Simulation summary

| Crystal | Space group | Method | Zero-point lattice expansion ΔV/V [% of volume] | V(300 K) [Å3/atom] | Density at room temperature [g cm⁻³] | Static bulk modulus B0 [GPa] | Bulk modulus B at 0 K [GPa] | Bulk modulus B at room temperature [GPa] |
|---|---|---|---|---|---|---|---|---|
| B₂Fe₅Si | I4/mcm | DFT-r2SCAN | 0.66 | 9.98 | 6.84 | 204 | 199 | 197 |